Calculated properties

compound & symmetry & functional & remark & result \\
\hline
ZB GaAs & - & DFT (PBE) & - & unit cell volume 190.1 Å³; number of atoms in the cell 8 \\
tetragonal zircon BiVO4 & I41/amd & DFT (r2SCAN) & - & cell volume (Z = 4) 344.8 Å³ \\
MoAl7 & P2/m & DFT (PBEsol) & - & unit cell volume (8 atoms) 125.4 Å³ \\
Zn2TeS & Cm & PET-OMat-S (machine-learned potential) & - & cell volume V 588.5 Å³; number of formula units Z 6 \\
TiWRu2 & P4/mmm & MACE-MPA-0 (machine-learned potential) & - & cell volume V 58.09 Å³; number of formula units Z 1; volume per atom 14.52 Å³ \\
ZrTi2SnS8 & P2/m & GFN1-xTB (tight binding) & doubtful: it relaxed to a cell whose proportions differ from the given one's by over 8% & unit cell volume (Z = 1) 216.1 Å³; volume per atom 18.01 Å³ \\
Hg5GaP2O & I212121 & r2SCAN+rVV10 & - & cell volume 942.5 Å³; number of formula units Z 4; volume per atom 26.18 Å³ \\
BiSbV2O8 & P422 & DFT (PBEsol) & - & cell volume V 144.8 Å³; number of atoms in the cell 12 \\
LiIrPbH6 & F-43m & DFT (r2SCAN) & - & unit-cell volume 389.9 Å³; number of formula units Z 4; volume per atom 10.83 Å³ \\
Sr2BiCl2 & I4/mmm & hybrid DFT (HSE06) & - & cell volume (Z = 2) 327.2 Å³ \\
Cd5S4Te & I-4 & hybrid DFT (HSE06) & - & unit cell volume 545.1 Å³; number of formula units Z 2 \\
CsIF & I4/mmm & PET-MAD-S 1.6 (machine-learned potential) & - & unit-cell volume (12 atoms) 412.6 Å³ \\
Ni19Ge12 & C2 & DFT (r2SCAN) & - & cell volume 764.5 Å³; number of formula units Z 2 \\
Eu2MgSiO6 & Fm-3m & DFT (PBE) & - & unit cell volume (Z = 4) 431.6 Å³; volume per atom 10.79 Å³ \\
LaSc3N4 & Cmmm & BLYP & - & volume of the conventional unit cell 221.4 Å³; number of formula units Z 2 \\
BaTiN2 & P4/nmm & hybrid DFT (HSE06) & - & unit cell volume (Z = 2) 126.5 Å³ \\
CsLi3TaNb3S12 & R-3 & DFT (PBEsol) & - & unit cell volume (hexagonal axes) 1163 Å³; number of atoms in the cell 60 \\
WMoRu2 & P4/mmm & DFT (r2SCAN) & - & cell volume (4 atoms) 58.82 Å³ \\
CoPt2Al2 & Imm2 & PET-OMat-S (machine-learned potential) & - & unit cell volume (Z = 2) 141.1 Å³ \\
Ti(SeO3)2 & P21/c & DFT (r2SCAN) & - & volume of the unit cell (Z = 2) 254.3 Å³ \\
NbAl & P4/mmm & DFT (r2SCAN) & - & volume of the unit cell 33.36 Å³; number of formula units Z 1 \\
Ru7Al3 & C2/m & DFT (PBEsol) & - & volume of the unit cell (20 atoms) 269.2 Å³ \\
L12 FePd3 & Pm-3m & hybrid DFT (HSE06) & - & cell volume 57.92 Å³; number of formula units Z 1 \\
HfMoSi & Ima2 & PET-OMat-S (machine-learned potential) & - & volume of the conventional unit cell 197.7 Å³; number of formula units Z 4 \\